Formula; Symmetry; Case; Functional; Remark; Result
TmCdInCl6; P-31c; -; r2SCAN+rVV10 shifted to the HSE06 gap; 4f levels left out; "absorption threshold for vertical transitions at α = 1 μm⁻¹ 3.98 eV; calculated onset energy in excess of the band gap Eg 0.16 eV; absorption threshold for vertical transitions at α = 10 μm⁻¹ 4.43 eV; α at 589 nm (direct transitions only) 0.00 per μm; limiting efficiency of a 0.5-micrometre-thick solar cell based on the direct absorption spectrum 0.1 %"
Ti4CSe5; No. 12; -; DFT-r2SCAN; -; "plasma frequency ωp 2.52 eV; square root of the mean-square Fermi velocity 3.04 ×10⁵ m/s; interconnect figure of merit ρλ 25.9 ×10⁻¹⁶ Ω m²; lowest Drude plasma frequency 1.15 eV; plasma frequency along the direction where it is highest 3.72 eV; electrical resistivity times electron mean free path (ρ·λ) for transport along the best axis 13.1 ×10⁻¹⁶ Ω m²"
Cu2Sm3NdO8; No. 99; -; DFT-r2SCAN; -; valence-band hole effective mass within the ab plane 0.34 m0
ThLi2K2S4; No. 12; -; optB86b-vdW; -; volume per atom 24 A^3/atom
SnAl2ZnO6; No. 146; neutral vacant O site (site 1 of 2), 40-atom supercell, elemental reference states; MACE-MPA-0 (machine-learned potential); -; energy of formation 5.6 eV
RhFe8S8; No. 69; -; DFT-r2SCAN; -; DOS(EF) 0.27 per eV per atom
Ce3NaRb4Se8; No. 166; -; r2SCAN+rVV10; -; "shortest Ce–Se bond length 2.89 Å; shortest Na–Se bond length 3.03 Å; shortest Rb–Se bond length 3.36 Å"
Ni4Mg2AsP3; No. 38; applied [100]–[001] shear of +5.4%; DFT-r2SCAN; -; "average nearest-neighbour interatomic distance 2.353 Å; smallest first-neighbour distance of arsenic 2.321 Å; longest As–X distance (X = first-shell neighbor) 2.374 Å"
Li3Pa3ZrSe8; R-3m; -; DFT-r2SCAN; -; magnetic moment per atom 0.0 Bohr magnetons per atom
SrNiSn2; R-3m; 119Sn Mössbauer spectrum; DFT-r2SCAN; -; "δIS (Sn, rel. to CaSnO3 or SnO2) 1.93 mm/s; Sn quadrupole splitting -0.07 mm/s; Vzz at the Sn nucleus 0.87 ×10²¹ V/m²; (Vxx − Vyy)/Vzz at the Sn site 0.00"
NbRuO4; No. 109; -; DFT-r2SCAN; -; bulk modulus K 249 GPa
Zn2AuPd2Sc; No. 164; -; DFT-r2SCAN; -; "intensity reflection coefficient at 450 nm 42 %; intensity reflection coefficient at 550 nm 47 %; intensity reflection coefficient at 633 nm 57 %; intensity reflection coefficient at 650 nm 61 %"
Fr2LiCrCl6; P-3m1; -; r2SCAN+U+rVV10; -; "abs(CQ) for Cl 22.3 MHz; highest nuclear quadrupole resonance frequency of chlorine 11.2 MHz"
Zr4NS5; C2/m; -; DFT-r2SCAN; -; "real dielectric function ε1(633 nm) 3.2; imaginary dielectric function ε2(633 nm) 19"
Mg2SrAs2; No. 164; Sr interstitial; DFT-HSE06; further charges may be stable; "E(+2/+1) - E_VBM 1.83 eV; E_CBM - E(+2/+1) 0.12 eV; E(+1/0) - E_VBM 1.92 eV; E_CBM - E(+1/0) 0.03 eV"
Sc2MgS3; No. 164; -; DFT-r2SCAN; -; "average Mg Bader charge 1.71 e; average Sc Bader charge 1.63 e; average S Bader charge -1.65 e"